* tetragonal NiPd3 (I4/mmm, #139): r2SCAN meta-GGA cell volume (8 atoms) 112.1 Å³, volume per atom 14.01 Å³
* orthorhombic SO (P212121, #19): r²SCAN+rVV10 cell volume (64 atoms) 1223 Å³, volume per atom 19.11 Å³
* zinc-blende SiGe: GFN1-xTB (tight binding) cell volume 185.1 Å³, number of formula units Z 4, volume per atom 23.14 Å³
* Na3Sr24Ca46P47 (P31m): LAK cell volume (120 atoms) 3474 Å³, volume per atom 28.95 Å³
* cubic SnGe3Se4 (Pm-3m, #221): DFT-LDA cell volume 177.0 Å³, number of formula units Z 1
* monoclinic Sr2InSbO6 (P21/c, #14): r2SCAN meta-GGA cell volume 267.8 Å³, number of atoms in the cell 20, volume per atom 13.39 Å³
* tetragonal Pt8In2Te (P4/mmm, #123): DFT (PBEsol) cell volume (11 atoms) 185.3 Å³
* TiP-type HfAs (P63/mmc, #194): r²SCAN+rVV10 cell volume (8 atoms) 156.6 Å³